Computed values

LuNb₆Cl₁₈ (R-3) by r2SCAN+rVV10 => shear modulus G 18.2 GPa, E 43.5 GPa, Poisson's ratio ν 0.19, density 3.69 g/cm³, bulk modulus 23.3 GPa, universal anisotropic index 0.79
Ca3Ag2Ga (P4/mmm) by r2SCAN => shear modulus G 20.9 GPa, E 53.5 GPa, Poisson's ratio ν 0.28, density 4.53 g/cm³, bulk modulus 41.1 GPa, universal anisotropic index 0.64
ZrCrCo (Amm2) by r2SCAN => shear modulus G 47.8 GPa, E 125 GPa, Poisson's ratio ν 0.31, density 7.37 g/cm³, bulk modulus 106 GPa, universal anisotropic index 0.23
MgGe(PO₄)₂ (C2/m) by r2SCAN => shear modulus G 78.6 GPa, E 187 GPa, Poisson's ratio ν 0.19, density 3.79 g/cm³, bulk modulus 85.1 GPa, universal anisotropic index 0.95
Zn₂InTaO₆ (R3) by r2SCAN => shear modulus G 76 GPa, E 197 GPa
NdVO3 (P-1) by r2SCAN+U => shear modulus G 85.9 GPa, E 223 GPa, Poisson's ratio ν 0.30, density 6.79 g/cm³, bulk modulus 185 GPa, universal anisotropic index 0.24 [experiment: NdVO3 (perovskite, Pnma): density = 6.868 g/cm³ (from unit-cell volume)]
TiNb₃Mo (Cm) by r2SCAN => shear modulus G 44.0 GPa, E 122 GPa, Poisson's ratio ν 0.38, density 8.14 g/cm³, bulk modulus 176 GPa, universal anisotropic index 1.0
BaLa₂Si₂S₂ (R-3m) by r2SCAN => shear modulus G 34 GPa, E 87 GPa
Pt₇RuN₁₆ (R-3) by r2SCAN => shear modulus G 179 GPa, E 450 GPa
CaLaNiGa (Amm2) by r2SCAN => shear modulus G 15.4 GPa, E 41.6 GPa, Poisson's ratio ν 0.35, density 5.17 g/cm³, bulk modulus 45.3 GPa, universal anisotropic index 1.1
YCuSbO (P4/nmm) by r2SCAN => shear modulus G 35.5 GPa, E 93.0 GPa, Poisson's ratio ν 0.31, density 6.46 g/cm³, bulk modulus 80.7 GPa, universal anisotropic index 0.33
Mn₂(PO₄)(P₂O₇) (P-1) by r2SCAN+U => shear modulus G 48.3 GPa, E 121 GPa, Poisson's ratio ν 0.25, density 3.29 g/cm³, bulk modulus 77.4 GPa, universal anisotropic index 0.69
Li2MgBr4 (Cmmm) by r2SCAN => shear modulus G 14.3 GPa, E 35.3 GPa, Poisson's ratio ν 0.24, density 3.58 g/cm³, bulk modulus 22.1 GPa, universal anisotropic index 0.34
La4Cu4O4Se3S (P4mm) by r2SCAN => shear modulus G 40.2 GPa, E 104 GPa, Poisson's ratio ν 0.29, density 6.64 g/cm³, bulk modulus 81.7 GPa, universal anisotropic index 0.41
BaPt2Sn2 (P21/m) by r2SCAN => shear modulus G 26 GPa, E 72 GPa
ZrPdCuAl (F-43m) by r2SCAN => shear modulus G 39.3 GPa, E 109 GPa, Poisson's ratio ν 0.38, density 7.57 g/cm³, bulk modulus 152 GPa, universal anisotropic index 0.84
Ba₃Mn₂S₆ (I4/mmm) by r2SCAN+rVV10 => shear modulus G 23.8 GPa, E 62.5 GPa, Poisson's ratio ν 0.31, density 4.29 g/cm³, bulk modulus 54.7 GPa, universal anisotropic index 0.19
Sc₄As₃Se (R-3m) by r2SCAN => shear modulus G 61 GPa, E 150 GPa
ordered ZnTe₀.₇₅Se₀.₂₅ (P-43m) by r2SCAN+rVV10 => shear modulus G 26 GPa, E 68 GPa
C₂₂H₁₆N₂ (P-1) by r2SCAN+rVV10 => shear modulus G 5.8 GPa, E 15.3 GPa, Poisson's ratio ν 0.32, density 1.30 g/cm³, bulk modulus 10.5 GPa, universal anisotropic index 21
Cs₂Rb₂IrO₄ (C2/m) by r2SCAN => shear modulus G 14.5 GPa, E 37.1 GPa, Poisson's ratio ν 0.28, density 5.58 g/cm³, bulk modulus 24.8 GPa, universal anisotropic index 1.2
V6CrCo (Cmmm) by r2SCAN => shear modulus G 55.8 GPa, E 153 GPa, Poisson's ratio ν 0.37, density 6.95 g/cm³, bulk modulus 199 GPa
MgMnGa₂ (P4/mmm) by r2SCAN => shear modulus G 38.2 GPa, E 97.4 GPa, Poisson's ratio ν 0.27, density 5.60 g/cm³, bulk modulus 71.5 GPa, universal anisotropic index 0.42
Ta₆Co₁₆Si₇ (Fm-3m) by r2SCAN => shear modulus G 141 GPa, E 355 GPa, Poisson's ratio ν 0.26, density 10.7 g/cm³, bulk modulus 244 GPa, universal anisotropic index 0.00